DFT results

r2SCAN+rVV10 predicts that CaSn2Te3 (space group P-3m1) has a ∂E_g/∂p of -42.7 meV/GPa, a calculated derivative of the band gap with respect to ln V of 1.90 eV, a calculated volume deformation potential of the minimum direct band gap of 1.90 eV and an inverse volume compressibility of 44.5 GPa.

r2SCAN predicts that Ag2MnGeS4 (space group #121) has a ∂E_g/∂p of 13.5 meV/GPa, a calculated derivative of the band gap with respect to ln V of -0.84 eV, a calculated volume deformation potential of the minimum direct band gap of -1.10 eV, a volume dependence of the magnetic moment, ∂ln m/∂ln V of 0.08 and an inverse volume compressibility of 62.0 GPa.

r2SCAN+U predicts that Rb2FeF4 (space group I4/mmm) has a ∂E_g/∂p of 45.5 meV/GPa, a calculated derivative of the band gap with respect to ln V of -1.97 eV, a calculated volume deformation potential of the minimum direct band gap of -1.95 eV, a volume dependence of the magnetic moment, ∂ln m/∂ln V of 0.03 and an inverse volume compressibility of 43.2 GPa.

r2SCAN+U predicts that La4Co3MnO12 (space group P-1) has a ∂E_g/∂p of -2.2 meV/GPa, a calculated derivative of the band gap with respect to ln V of 0.36 eV, a volume dependence of the magnetic moment, ∂ln m/∂ln V of 0.40 and an inverse volume compressibility of 161 GPa.